Simulation summary

Formula, Space group, Theory, Layer strain when freed [%], Layer spacing in the crystal [Å], Shortest contact between layers [Å]
Nb5Se2, I4/mmm, r²SCAN+rVV10, -0.2, 11.70, 3.66
BrCaHS, "P6_3mc, #186", r²SCAN+rVV10, -0.4, 6.07, 3.10
AsP3, "Cm, #8", r²SCAN+rVV10, -0.3, 4.65, 3.83
AsGeTe2Zr2, "P-4m2, #115", r²SCAN+rVV10, -0.3, 9.93, 4.08